Computed values

- Ni9ScGe2 [P4/mmm]: r2SCAN energy of formation -0.28 eV/atom
- AlIn2BiS6 [C2/c]: HSE06 calculated band gap 2.15 eV
- Mn3Ga2Al2 [C2/m], (112) surface: r2SCAN surface energy 1.14 J/m2
- AuCoMn2 [P4/mmm]: r2SCAN reflectance (450 nm) 49 %, reflectance (550 nm) 54 %, reflectance (633 nm) 51 %, reflectance (650 nm) 52 %
- K3Na2IrO6 [C2/m]: HSE06 calculated band gap 0.90 eV
- Zr6CuPb2 [P-62m]: r2SCAN energy of formation -0.27 eV/atom
- tavorite LiFe(SO4)F [P-1]: HSE06 sizes of the largest moments within atomic spheres (Fe) 3.46 μB
- BaAu2AsSe4 [I222]: r²SCAN+rVV10 quadrupole coupling size (As) 8.56 MHz, highest NQR line (As) 4.57 MHz, field gradient Vzz (Se) -31.7 ×10²¹ V/m², field gradient's asymmetry (Se) 0.85
- Pd5Ge [C2/m]: r2SCAN shear modulus 39.4 GPa, Young's modulus 110 GPa, Poisson ratio 0.39, density 11.2 g/cm³, hydrostatic bulk modulus 171 GPa, universal anisotropy index 4.3
- PaSrNaO4 [Imma]: HSE06 calculated least direct gap 5.23 eV, calculated band gap with spin-orbit coupling 5.03 eV, calculated least direct gap with spin-orbit coupling 5.03 eV
- Ti2Ga contact on 4H-SiC(000-1): r2SCAN interface energy 1.14 J/m²
- GaCuCs4Te4 [P-42m]: r²SCAN+rVV10 density 4.74 g/cm³, energy above competing phases 51 meV/atom, cohesive energy 2.97 eV/atom
- Cs2ZrMoO6 [Fm-3m]: r2SCAN shear modulus 90 GPa, Young's modulus 227 GPa
- Ga6N2P3As [P3m1], +3% biaxial strain in the (0001) plane: MACE-MPA-0 (machine-learned potential) lowest optical phonon at the zone centre (negative if imaginary) 41.25 cm⁻¹
- MgInF5 [C2/c]: r2SCAN elastic constant (C44) 39.3 GPa, elastic constant (C55) 68.1 GPa, elastic constant (C66) 24.0 GPa, elastic constant (C15) 61.0 GPa, elastic constant (C25) -25.6 GPa, elastic constant (C35) -19.1 GPa
- Hf4ScN5 [I4/m]: r2SCAN rms displacement along one axis at 298 K (Sc) 0.056 Å, rms displacement along one axis at 298 K (Hf) 0.051 Å, rms displacement along one axis at 298 K (N) 0.060 Å
- AuYBaSe3 [C2/m]: r²SCAN+rVV10 band centre from the valence band top (filled shells, Se 4p) -2.76 eV
- MgNiGe2O6 [C2/c]: r²SCAN+U mean Bader charge (Mg) 1.77 e, mean Bader charge (Ni) 1.39 e, mean Bader charge (Ge) 2.47 e, mean Bader charge (O) -1.35 e
- C10H8N2OS2 [P-1]: r²SCAN+rVV10 mean Bader charge (C) 0.06 e, mean Bader charge (H) 0.08 e, mean Bader charge (O) -1.17 e, mean Bader charge (N) -0.51 e, mean Bader charge (S) 0.50 e
- WNaO3 [Pm-3m]: r2SCAN nearest neighbours (W–O) 1.94 Å, nearest neighbours (Na–O) 2.74 Å
- SnSrBa [Pnma]: r2SCAN rms displacement at 298 K (Ba, a) 0.214 Å, rms displacement at 298 K (Ba, b) 0.129 Å, rms displacement at 298 K (Ba, c) 0.123 Å, rms displacement at 298 K (Sr, a) 0.138 Å, rms displacement at 298 K (Sr, b) 0.189 Å, rms displacement at 298 K (Sr, c) 0.166 Å
- C9H6Cu3O9 [P2_1/m]: r²SCAN+rVV10 gap slope with pressure -6.7 meV/GPa, calculated gap slope with log volume 0.18 eV, calculated least direct gap slope with log volume 2.06 eV, log moment slope with log volume 0.09, hydrostatic bulk modulus 27.2 GPa
- AgCs2ICl6 [I4/mmm]: r²SCAN+rVV10 shifted to the HSE06 gap onset of direct absorption at 10 per μm 0.65 eV, efficiency of an ideal solar cell 0.5 μm thick by direct absorption 13.5 %
- SnSi2O6 [C2/c]: r2SCAN electrons per atom (filled shells, O 2p) 5.1, band centre from the valence band top (filled shells, O 2p) -2.59 eV
- Sn2GaMgBa [I-4m2]: PBEsol lowest optical phonon at the zone centre (negative if imaginary) 42.22 cm⁻¹, resistivity from phonons at 300 K (in the basal plane) 81.97 μΩ cm, resistivity from phonons at 300 K (along c) 32.71 μΩ cm, electron-phonon coupling constant λ 0.772, electrons' mean free path at 300 K 3.869 nm
- La4AgAuN [Cmcm]: r2SCAN field gradient Vzz (Ag) 15.3 ×10²¹ V/m², field gradient's asymmetry (Ag) 0.02, field gradient Vzz (N) 1.92 ×10²¹ V/m², field gradient's asymmetry (N) 0.02, quadrupole coupling size (N) 0.950 MHz, highest NQR line (N) 0.716 MHz
- C7H6N2O3S2 [C2/c]: r²SCAN+rVV10 electrons per atom (filled shells, N 2p) 3.9, band centre from the valence band top (filled shells, N 2p) -6.42 eV, electrons per atom (filled shells, S 3p) 2.6, band centre from the valence band top (filled shells, S 3p) -4.59 eV
- Gd2CCl [R-3m]: r2SCAN net moment 3.66 μB/atom
- Cs2NaNpCl6 [I4/m]: HSE06 calculated least direct gap 3.76 eV
- MgSi2B12 [Pnma], In dopant on a Si site, site 4c at 0.08 0.25 0.87: HSE06 transition level above valence band (+1/0) 0.69 eV, transition level below conduction band (+1/0) 1.95 eV, transition level above valence band (0/-1) 1.34 eV, transition level below conduction band (0/-1) 1.30 eV
- Rb2Be2Si2O7 [Pnn2]: r2SCAN gap slope with pressure 107 meV/GPa, calculated gap slope with log volume -5.38 eV, calculated least direct gap slope with log volume -5.38 eV, hydrostatic bulk modulus 50.1 GPa
- monoclinic samarium(III) phosphate: r2SCAN static permittivity 11.0; vs expt.: static permittivity 11.1 (ceramic, microwave frequency)